Computed values

According to DFT (PBE), DyPt2Sn (P63/mmc, hexagonal) has a density of 13.58 g/cm³, an energy above competing phases of -23 meV/atom and a states at Fermi level of 0.48 per eV per atom.
According to DFT (PBE), Cs2BaEuI6 (R3) has a density of 3.36 g/cm³, an energy above competing phases of 31 meV/atom and a cohesive energy of 2.96 eV/atom.
At the DFT (PBE) level, Mo3Rh (Pm-3n) shows a density of 10.52 g/cm³, an energy above competing phases of 100 meV/atom, a cohesive energy of 6.17 eV/atom and a states at Fermi level of 1.47 per eV per atom.
According to r²SCAN+rVV10, CsAlGe3O8 (P42/m, tetragonal) has a density of 5.94 g/cm³, an energy above competing phases of 50 meV/atom and a cohesive energy of 5.22 eV/atom.
At the r2SCAN meta-GGA level, Ba2TiO4 (Fmm2, orthorhombic) shows a density of 5.96 g/cm³, an energy above competing phases of 15 meV/atom and a cohesive energy of 6.15 eV/atom. As measured, Ba2TiO4 (P21/c) has a density of 5.3 g/cm³ (pycnometric).
According to r2SCAN meta-GGA, Li5TcO6 (C2/m, monoclinic) has a density of 3.75 g/cm³, an energy above competing phases of -86 meV/atom and a cohesive energy of 4.59 eV/atom.
According to optB86b-vdW, CsBrF (P4/mmm) has a density of 4.39 g/cm³, an energy above competing phases of 182 meV/atom and a states at Fermi level of 0.20 per eV per atom.
At the r2SCAN meta-GGA level, Rh2BiSb (P21/m, monoclinic) shows a density of 11.34 g/cm³, an energy above competing phases of 12 meV/atom, a cohesive energy of 4.28 eV/atom and a states at Fermi level of 0.50 per eV per atom.
At the r²SCAN+rVV10 level, ordered Mn2Br3.5Cl1.5 (Cm, monoclinic) shows a density of 4.08 g/cm³, an energy above competing phases of 15 meV/atom, a cohesive energy of 3.19 eV/atom and a states at Fermi level of 0.13 per eV per atom.
According to r²SCAN+rVV10, phenacite (Be2SiO4) has a density of 2.98 g/cm³, an energy above competing phases of -19 meV/atom and a cohesive energy of 6.48 eV/atom. In experiments on it, the density is 2.96 g/cm³ (phenacite, from X-ray cell).
According to r2SCAN meta-GGA, BaBe3O4 (P-62c, hexagonal) has a density of 4.39 g/cm³ and a cohesive energy of 6.04 eV/atom.
According to DFT (PBEsol), Ga3Ni2 (P-3m1, trigonal) has a density of 8.034 g/cm³, a mean distance to the nearest neighbour of 2.416 Å, a lattice constant a of 4.010 Å, a lattice constant c of 4.848 Å and a mean distance from the Ga site to its first shell of neighbours of 2.605 Å. In the lab, it shows a = 4.06, c = 4.9 Å (D5_13 type).
According to r2SCAN meta-GGA, HfWC2 (P63/mmc, hexagonal) (spin-restricted) has a density of 14.35 g/cm³, a cohesive energy of 8.00 eV/atom and a states at Fermi level of 0.03 per eV per atom.
At the r2SCAN meta-GGA level, Ti2NbB6 (P6/mmm, hexagonal) (spin-restricted) shows a density of 5.35 g/cm³, a cohesive energy of 6.89 eV/atom and a states at Fermi level of 0.23 per eV per atom.
According to r²SCAN+rVV10, KZn4As3 (P4/mmm, tetragonal) has a density of 5.12 g/cm³ and a cohesive energy of 2.48 eV/atom.
At the DFT (PBEsol) level, BaPt2B (P4/mbm, tetragonal) shows a density of 10.24 g/cm³ and a states at Fermi level of 0.54 per eV per atom.